r²SCAN+rVV10 predicts that cubic ordered TlBr0.5Cl0.5 in Fm-3m, no. 225 has a VB1–VB2 splitting of 1.08 eV.

r²SCAN+U gives monoclinic Al4 Co2 O12 Zn3 in C2/m, no. 12 a VB1–VB2 splitting of 0.00 eV.

r2SCAN meta-GGA gives rhombohedral Mg2 Na1 Np1 O6 in R3, no. 146 a VB1–VB2 splitting of 0.08 eV.

r²SCAN+rVV10 predicts that orthorhombic I4 K2 Pb1 in Cmmm, no. 65 has a VB1–VB2 splitting of 0.42 eV.

r2SCAN meta-GGA gives orthorhombic Na3 O7 Sc1 Si2 in Pnma, no. 62 a VB1–VB2 splitting of 0.00 eV.

r2SCAN meta-GGA predicts that orthorhombic Ba1 Pr1 S6 Sn2 in Pmc2_1, no. 26 has a VB1–VB2 splitting of 0.00 eV.

r²SCAN+rVV10 gives InBr in Cmcm a VB1–VB2 splitting of 1.46 eV.

r²SCAN+rVV10 gives Rb2CuGeCl5 in Cmc21 a VB1–VB2 splitting of 0.00 eV.

r2SCAN meta-GGA predicts that monoclinic Cd1 F6 K2 Sr1 in P2_1/c, no. 14 has a VB1–VB2 splitting of 0.00 eV.

r²SCAN+rVV10 gives triclinic C10H16O10Zn in P-1, no. 2 a VB1–VB2 splitting of 1.17 eV.

r2SCAN meta-GGA predicts that monoclinic Cu2 Hf3 In2 Se8 in C2/m, no. 12 has a VB1–VB2 splitting of 0.00 eV.

r2SCAN meta-GGA gives orthorhombic Cu1 S3 Sr1 Tb1 in Cmcm, no. 63 a VB1–VB2 splitting of 0.00 eV.

r²SCAN+rVV10 gives triclinic C9H16O4 in P-1, no. 2 a VB1–VB2 splitting of 0.04 eV.

r2SCAN meta-GGA predicts that rhombohedral Ag1 O6 Ta1 W1 in R3, no. 146 has a VB1–VB2 splitting of 0.15 eV.

r²SCAN+rVV10 predicts that (UO2)2(C2O4)(OH)2·2H2O in P-1 has a VB1–VB2 splitting of 0.32 eV.

r²SCAN+rVV10 predicts that NaTlCa2Cl6 in R3 has a VB1–VB2 splitting of 0.75 eV.

r²SCAN+rVV10 predicts that monoclinic K2 Mg1 S6 Zr2 in C2/m, no. 12 has a VB1–VB2 splitting of 0.00 eV.

r2SCAN meta-GGA gives monoclinic Ba2 Bi1 O4 in C2, no. 5 a VB1–VB2 splitting of 0.00 eV.

r2SCAN meta-GGA predicts that KLi2BO3 in Pnma has a VB1–VB2 splitting of 0.00 eV.

r2SCAN meta-GGA gives tetragonal As1 Cl1 Zn2 in I-42d, no. 122 a VB1–VB2 splitting of 0.00 eV.

r2SCAN meta-GGA predicts that monoclinic Co2 Nb1 Sn2 Ta1 in Pm, no. 6 has a VB1–VB2 splitting of 0.00 eV.

r2SCAN meta-GGA predicts that rhombohedral Hf1 Na3 S8 Y3 in R-3m, no. 166 has a VB1–VB2 splitting of 0.00 eV.

r²SCAN+rVV10 gives rhombohedral Ag1 K5 Sb2 in R-3m, no. 166 a VB1–VB2 splitting of 0.00 eV.

r²SCAN+rVV10 predicts that AsS5Cl in P1 has a VB1–VB2 splitting of 0.19 eV.